Calculated properties

* MoNNa<sub>5</sub>O<sub>4</sub> (#63), electrons: HSE06 with spin–orbit coupling 900 K Seebeck coefficient when doped to 1e+18 carriers per cubic centimeter -759 μV K⁻¹, 900 K Seebeck coefficient when doped to 1e+19 carriers per cubic centimeter -561 μV K⁻¹, 900 K Seebeck coefficient when doped to 1e+20 carriers per cubic centimeter -362 μV K⁻¹, 900 K Seebeck coefficient when doped to 1e+21 carriers per cubic centimeter -164 μV K⁻¹
* CaMo<sub>2</sub>O<sub>7</sub> (#4), electrons: r2SCAN with spin–orbit coupling (remark: The electrons are so heavy that they may hop rather than move in bands, which the calculation assumes) 900 K Seebeck coefficient when doped to 1e+18 carriers per cubic centimeter -819 μV K⁻¹, 900 K Seebeck coefficient when doped to 1e+19 carriers per cubic centimeter -620 μV K⁻¹, 900 K Seebeck coefficient when doped to 1e+20 carriers per cubic centimeter -422 μV K⁻¹, 900 K Seebeck coefficient when doped to 1e+21 carriers per cubic centimeter -221 μV K⁻¹
* Bi<sub>2</sub>Br<sub>7</sub>Cs (#2), electrons: HSE06 with spin–orbit coupling 900 K Seebeck coefficient when doped to 1e+18 carriers per cubic centimeter -719 μV K⁻¹, 900 K Seebeck coefficient when doped to 1e+19 carriers per cubic centimeter -521 μV K⁻¹, 900 K Seebeck coefficient when doped to 1e+20 carriers per cubic centimeter -321 μV K⁻¹, 900 K Seebeck coefficient when doped to 1e+21 carriers per cubic centimeter -107 μV K⁻¹
* LiMgAs (F-43m), electrons: r2SCAN with spin–orbit coupling 900 K Seebeck coefficient when doped to 1e+18 carriers per cubic centimeter -586 μV K⁻¹, 900 K Seebeck coefficient when doped to 1e+19 carriers per cubic centimeter -389 μV K⁻¹, 900 K Seebeck coefficient when doped to 1e+20 carriers per cubic centimeter -200 μV K⁻¹, 900 K Seebeck coefficient when doped to 1e+21 carriers per cubic centimeter -65 μV K⁻¹
* CdCu<sub>2</sub>S<sub>2</sub>Se<sub>2</sub>Si (#42), holes: r2SCAN with spin–orbit coupling (remark: The undoped crystal's own electrons and holes change the coefficient by 10 μV/K or more up to 10¹⁸ per cm³ at 900 K, and the second set's often at heavier doping and lower temperature too. Those values hang on the gap, and on giving electrons and holes the same relaxation time. r2SCAN usually makes a gap too narrow. HSE06 gives these bands a gap of 1.86 eV) 900 K Seebeck coefficient when doped to 1e+18 carriers per cubic centimeter 736 μV K⁻¹, 900 K Seebeck coefficient when doped to 1e+19 carriers per cubic centimeter 609 μV K⁻¹, 900 K Seebeck coefficient when doped to 1e+20 carriers per cubic centimeter 413 μV K⁻¹, 900 K Seebeck coefficient when doped to 1e+21 carriers per cubic centimeter 222 μV K⁻¹
* Ba(SCN)Cl (P21/m), electrons: r2SCAN with spin–orbit coupling 900 K Seebeck coefficient when doped to 1e+18 carriers per cubic centimeter -765 μV K⁻¹, 900 K Seebeck coefficient when doped to 1e+19 carriers per cubic centimeter -567 μV K⁻¹, 900 K Seebeck coefficient when doped to 1e+20 carriers per cubic centimeter -370 μV K⁻¹, 900 K Seebeck coefficient when doped to 1e+21 carriers per cubic centimeter -181 μV K⁻¹
* InO<sub>3</sub>Rh perovskite, holes: HSE06 with spin–orbit coupling 900 K Seebeck coefficient when doped to 1e+18 carriers per cubic centimeter 832 μV K⁻¹, 900 K Seebeck coefficient when doped to 1e+19 carriers per cubic centimeter 634 μV K⁻¹, 900 K Seebeck coefficient when doped to 1e+20 carriers per cubic centimeter 435 μV K⁻¹, 900 K Seebeck coefficient when doped to 1e+21 carriers per cubic centimeter 237 μV K⁻¹
* Sb2Se3 (R-3c), holes: HSE06 with spin–orbit coupling 900 K Seebeck coefficient when doped to 1e+18 carriers per cubic centimeter 1 μV K⁻¹, 900 K Seebeck coefficient when doped to 1e+19 carriers per cubic centimeter 100 μV K⁻¹, 900 K Seebeck coefficient when doped to 1e+20 carriers per cubic centimeter 109 μV K⁻¹
* wurtzite InSb (P63mc), holes: HSE06 with spin–orbit coupling 900 K Seebeck coefficient when doped to 1e+18 carriers per cubic centimeter -89 μV K⁻¹, 900 K Seebeck coefficient when doped to 1e+19 carriers per cubic centimeter 184 μV K⁻¹, 900 K Seebeck coefficient when doped to 1e+20 carriers per cubic centimeter 171 μV K⁻¹
* Ag<sub>2</sub>IF·H<sub>2</sub>O (#4), electrons: r2SCAN with spin–orbit coupling 900 K Seebeck coefficient when doped to 1e+18 carriers per cubic centimeter -478 μV K⁻¹, 900 K Seebeck coefficient when doped to 1e+19 carriers per cubic centimeter -284 μV K⁻¹, 900 K Seebeck coefficient when doped to 1e+20 carriers per cubic centimeter -117 μV K⁻¹
* C<sub>2</sub>H<sub>3</sub>CuN<sub>4</sub>S (#14), electrons: r2SCAN with spin–orbit coupling (remark: The electrons are so heavy that they may hop rather than move in bands, which the calculation assumes) 900 K Seebeck coefficient when doped to 1e+18 carriers per cubic centimeter -826 μV K⁻¹, 900 K Seebeck coefficient when doped to 1e+19 carriers per cubic centimeter -628 μV K⁻¹, 900 K Seebeck coefficient when doped to 1e+20 carriers per cubic centimeter -429 μV K⁻¹, 900 K Seebeck coefficient when doped to 1e+21 carriers per cubic centimeter -228 μV K⁻¹
* AgBiS<sub>3</sub>Sn (#11), electrons: HSE06 with spin–orbit coupling 900 K Seebeck coefficient when doped to 1e+18 carriers per cubic centimeter -686 μV K⁻¹, 900 K Seebeck coefficient when doped to 1e+19 carriers per cubic centimeter -505 μV K⁻¹, 900 K Seebeck coefficient when doped to 1e+20 carriers per cubic centimeter -310 μV K⁻¹, 900 K Seebeck coefficient when doped to 1e+21 carriers per cubic centimeter -130 μV K⁻¹
* strontium zirconium trioxide (#74), holes: HSE06 with spin–orbit coupling 900 K Seebeck coefficient when doped to 1e+18 carriers per cubic centimeter 863 μV K⁻¹, 900 K Seebeck coefficient when doped to 1e+19 carriers per cubic centimeter 665 μV K⁻¹, 900 K Seebeck coefficient when doped to 1e+20 carriers per cubic centimeter 467 μV K⁻¹, 900 K Seebeck coefficient when doped to 1e+21 carriers per cubic centimeter 272 μV K⁻¹
* BiMg<sub>2</sub>O<sub>6</sub>Y (#146), electrons: HSE06 with spin–orbit coupling 900 K Seebeck coefficient when doped to 1e+18 carriers per cubic centimeter -568 μV K⁻¹, 900 K Seebeck coefficient when doped to 1e+19 carriers per cubic centimeter -371 μV K⁻¹, 900 K Seebeck coefficient when doped to 1e+20 carriers per cubic centimeter -185 μV K⁻¹, 900 K Seebeck coefficient when doped to 1e+21 carriers per cubic centimeter -54 μV K⁻¹
* Ca<sub>2</sub>NbO<sub>6</sub>Y (#14), holes: HSE06 with spin–orbit coupling 900 K Seebeck coefficient when doped to 1e+18 carriers per cubic centimeter 864 μV K⁻¹, 900 K Seebeck coefficient when doped to 1e+19 carriers per cubic centimeter 665 μV K⁻¹, 900 K Seebeck coefficient when doped to 1e+20 carriers per cubic centimeter 467 μV K⁻¹, 900 K Seebeck coefficient when doped to 1e+21 carriers per cubic centimeter 269 μV K⁻¹
* Bi<sub>4</sub>SeTe<sub>5</sub> (#12), holes: r2SCAN with spin–orbit coupling (remark: The undoped crystal's own electrons and holes change the coefficient by 10 μV/K or more up to 10²¹ per cm³ at 300 K, up to 10²¹ at 600 K and up to 10²¹ at 900 K, and the second set's often at heavier doping and lower temperature too. Those values, of which some even have their sign reversed, hang on the overlap, and on giving electrons and holes the same relaxation time. r2SCAN can close a real gap. HSE06 gives these bands no gap) 900 K Seebeck coefficient when doped to 1e+18 carriers per cubic centimeter -48 μV K⁻¹, 900 K Seebeck coefficient when doped to 1e+19 carriers per cubic centimeter -47 μV K⁻¹, 900 K Seebeck coefficient when doped to 1e+20 carriers per cubic centimeter -43 μV K⁻¹, 900 K Seebeck coefficient when doped to 1e+21 carriers per cubic centimeter 1 μV K⁻¹